Formula, Space group, Case, Functional, Remark, Result
ZnRuSbO6, P42nm, -, r²SCAN, -, vibrational entropy (50 K) 7.2 J/(mol K); vibrational entropy (100 K) 34.2 J/(mol K); vibrational entropy (200 K) 99.9 J/(mol K); vibrational entropy (298 K) 159.3 J/(mol K); vibrational entropy (600 K) 292.5 J/(mol K); vibrational entropy (1000 K) 401.4 J/(mol K)
TlBiO₄, P2₁/c, -, "r²SCAN, quasi-harmonic to first order, at constant pressure, with the electrons' part, if any", -, heat capacity at constant pressure at 300 K by r2SCAN 123.6 J/(mol K)
NdRuSi3, I4mm, -, r²SCAN, -, energy above hull 14 meV/atom; states at Fermi level 0.34 per eV per atom; unenhanced Sommerfeld coefficient 4.00 mJ/(mol K²); density 6.20 g/cm³
C54 TiGe2, Fddd, -, PBEsol+DMFT, -, electronic heat capacity coefficient γ 2.871 mJ/(mol K²)
ScNiP, Pnma, "(001) surface, 3.5 Å film", PBEsol+DMFT, -, electronic heat capacity coefficient γ 6.999 mJ/(mol K²)
MgPtSc2O6, R-3, -, r²SCAN, -, isochoric heat capacity (50 K) 16 J/(mol K); isochoric heat capacity (100 K) 60 J/(mol K); isochoric heat capacity (200 K) 140 J/(mol K); isochoric heat capacity (298 K) 185 J/(mol K); isochoric heat capacity (600 K) 230 J/(mol K); isochoric heat capacity (1000 K) 242 J/(mol K)
ZrPd4Pt, Cmmm, -, r²SCAN, -, energy above hull 0.0 meV/atom; cohesive energy 5.30 eV/atom; states at Fermi level 0.39 per eV per atom; unenhanced Sommerfeld coefficient 5.58 mJ/(mol K²); density 12.5 g/cm³; formation energy with spin-orbit coupling -0.663 eV/atom
Na₂Ba₂UO₂S₄, P1̄, -, r²SCAN, -, vibrational entropy (50 K) 46 J/(mol K); vibrational entropy (100 K) 131 J/(mol K); vibrational entropy (200 K) 268 J/(mol K); vibrational entropy (298 K) 364 J/(mol K); vibrational entropy (600 K) 546 J/(mol K); vibrational entropy (1000 K) 683 J/(mol K)
ZrAgB, P3̄m1, -, r²SCAN, -, energy above hull 79 meV/atom; cohesive energy 5.41 eV/atom; states at Fermi level 0.38 per eV per atom; unenhanced Sommerfeld coefficient 2.73 mJ/(mol K²); density 7.68 g/cm³
Ti₅Te₆, P3̄m1, -, r²SCAN+DMFT at 600 K with a fixed double counting, -, "magnetic ions' share of the states at the poorer edge of the gap by DMFT, taken as 0 if there is no gap or a wide band sets it 0.00 %; electronic heat capacity coefficient by DMFT 45 mJ/(mol K²)"
ZnBeO₂, I4̄2d, -, "r²SCAN, quasi-harmonic to first order, at constant pressure, with the electrons' part, if any", -, heat capacity at constant pressure at 300 K by r2SCAN 66.8 J/(mol K)
Sr₄Ti₄O₁₁, Amm2, -, r²SCAN, -, energy above hull 36 meV/atom; cohesive energy 6.33 eV/atom; states at Fermi level 0.21 per eV per atom; unenhanced Sommerfeld coefficient 9.5 mJ/(mol K²); density 4.95 g/cm³
ZnGa14Al, P4/mmm, -, r²SCAN, -, energy above hull 132 meV/atom; cohesive energy 2.67 eV/atom; states at Fermi level 0.34 per eV per atom; unenhanced Sommerfeld coefficient 12.6 mJ/(mol K²); density 6.36 g/cm³
Ga₂TiO₅, C2/c, -, "a learned potential, harmonic, at constant volume, without any electrons' part, on a structure that the potential relaxed and DFT didn't", -, harmonic heat capacity at 298 K by a learned potential 146.4 J/(mol K)
CaPd₃Sn₂, C2/m, -, r²SCAN, -, energy above hull 36 meV/atom; cohesive energy 4.15 eV/atom; states at Fermi level 0.46 per eV per atom; unenhanced Sommerfeld coefficient 6.54 mJ/(mol K²); density 8.06 g/cm³; formation energy with spin-orbit coupling -0.662 eV/atom
Mn5Te8, P-3m1, -, r²SCAN+rVV10, -, energy above hull 16 meV/atom; cohesive energy 3.31 eV/atom; states at Fermi level 0.37 per eV per atom; unenhanced Sommerfeld coefficient 11.2 mJ/(mol K²); density 6.35 g/cm³; formation energy with spin-orbit coupling -0.443 eV/atom
Mo₆Ni₃IrN₂, P2₁, -, r²SCAN, -, energy above hull 1 meV/atom; cohesive energy 5.68 eV/atom; states at Fermi level 0.62 per eV per atom; unenhanced Sommerfeld coefficient 17.6 mJ/(mol K²); density 10.93 g/cm³; formation energy with spin-orbit coupling -0.308 eV/atom
Li₂CeThTe₄, P2/m, -, r²SCAN+rVV10, -, energy above hull 55 meV/atom; cohesive energy 4.37 eV/atom; states at Fermi level 0.55 per eV per atom; unenhanced Sommerfeld coefficient 10.40 mJ/(mol K²); density 6.23 g/cm³; formation energy with spin-orbit coupling -1.374 eV/atom
amorphous As14Se59Te27, -, -, r²SCAN+rVV10, a learned potential made the glass, vibrational entropy at 300 K 5.51 k_B per atom; zero-point energy 22.3 meV/atom
AuCoO2, R-3m, -, r²SCAN, -, lowest optical phonon at the zone centre (negative if imaginary) 113.6 cm⁻¹; mean linear thermal expansion coefficient at 300 K 6.035 10⁻⁶/K; thermal expansion coefficient across the c axis at 300 K 6.089 10⁻⁶/K; thermal expansion coefficient along the c axis at 300 K 5.926 10⁻⁶/K; mean Grüneisen parameter at 300 K 1.376; heat capacity at constant pressure at 300 K 74.28 J/(mol K)
Co₂Rh₄GaAl, P4/mmm, -, r²SCAN, -, energy above hull 20 meV/atom; cohesive energy 5.18 eV/atom; states at Fermi level 0.31 per eV per atom; unenhanced Sommerfeld coefficient 5.84 mJ/(mol K²); density 9.93 g/cm³
SrYSi3, Cmcm, -, r²SCAN, -, energy above hull 109 meV/atom; cohesive energy 4.49 eV/atom; states at Fermi level 0.51 per eV per atom; unenhanced Sommerfeld coefficient 6.05 mJ/(mol K²); density 3.88 g/cm³
MnMoF₆, P1̄, -, r²SCAN+U, -, vibrational entropy (50 K) 20.0 J/(mol K); vibrational entropy (100 K) 64.0 J/(mol K); vibrational entropy (200 K) 144.8 J/(mol K); vibrational entropy (298 K) 207.2 J/(mol K); vibrational entropy (600 K) 333.6 J/(mol K); vibrational entropy (1000 K) 432.8 J/(mol K)
Zr₂TeSe₂, C2/c, -, r²SCAN, -, energy above hull 86 meV/atom; cohesive energy 5.08 eV/atom; states at Fermi level 0.57 per eV per atom; unenhanced Sommerfeld coefficient 6.70 mJ/(mol K²); density 6.26 g/cm³; formation energy with spin-orbit coupling -1.336 eV/atom